Simulation summary

[PBEsol+DMFT] SnTi4SiN2 in P-6m2, hexagonal: highest long-lived on-site d-electron moment in the paramagnetic (PM) phase = 0.135 μB, maximum short-time (τ = 0) d-shell moment = 1.577 μB, quasiparticle mass enhancement 1/Z = 1.183
[r2SCAN] Ca8Sr4Ba(0 0 1) in C2/m, monoclinic, thickness t = 16.4 Å: E_vac − EF = 2.52 eV
[HSE06] AsI3 in R-3: a-axis lattice constant = 7.616 Å, unit-cell edge length c = 23.356 Å [experimental value: a = 7.187 Å (BiI3 type)]
[r2SCAN] quadruple perovskite CaCu3Mn4O12 in Im-3: crystal density = 5.76 g/cm3, energy above the lowest-energy combination of other phases = -5 meV per atom, cohesive energy per atom = 4.85 eV atom⁻¹
[HSE06 with spin–orbit coupling] Si0.15625Ge0.84375/Si0.78125Ge0.21875 on Si0.5Ge0.5(001): electron barrier from Si0.15625Ge0.84375 into Si0.78125Ge0.21875 = -0.446 eV, hole barrier from Si0.15625Ge0.84375 into Si0.78125Ge0.21875 = 0.522 eV, calculated band gap Eg of Si0.15625Ge0.84375 = 0.794 eV, calculated band gap Eg of Si0.78125Ge0.21875 = 0.870 eV
[r2SCAN] Na2Sc2TeS6 in C2/m: electron effective mass m* = 2.30 mₑ
[r2SCAN] AlIrCrTi in F-43m, cubic: enthalpy of formation = -0.69 eV atom⁻¹
[r2SCAN] Co2TiSc3 in Cmcm, orthorhombic: average Bader volume of Sc = 13.5 Å³, average Bader volume of Ti = 15.7 Å³, average Bader volume of Co = 24.8 Å³
[WC] Ga2PbZnBa in Imm2, orthorhombic: electronic DOS in a window of about ±0.2 eV centered on the Fermi energy = 0.323 states/eV per atom
[r2SCAN] Pd2YP2 in P4/nmm, tetragonal: volume-normalised absorption cross-section of a small spherical particle in water over 400–700 nm = 17 μm²/μm³, volume-normalised absorption cross-section of a small spherical particle in water over 700–1350 nm = 6.7 μm²/μm³
[PET-OMat-S (machine-learned potential)] BiZn4CsAs2 in P4/mmm, tetragonal: atomic volume = 26.3 Å³/atom
[r2SCAN] Y4CTeSe2 in P2/m: interband ε2 averaged over 800–2500 nm = 10